- Na₆SrCl₈ (space group Fm3̄m): r²SCAN+rVV10 shifted to the HSE06 gap direct-transition absorption onset at α = 10 × 10⁴ cm⁻¹ 7.31 eV, absorption coefficient at 589 nm from direct transitions 0.00 per μm, theoretical maximum power conversion efficiency of a 0.5 μm thick solar cell from direct absorption 0.0 %
- double perovskite Ba₂ZnMoO₆: r²SCAN shifted to the HSE06 gap direct-transition absorption onset at α = 10 × 10⁴ cm⁻¹ 3.96 eV, absorption coefficient at 589 nm from direct transitions 0.00 per μm, theoretical maximum power conversion efficiency of a 0.5 μm thick solar cell from direct absorption 0.3 %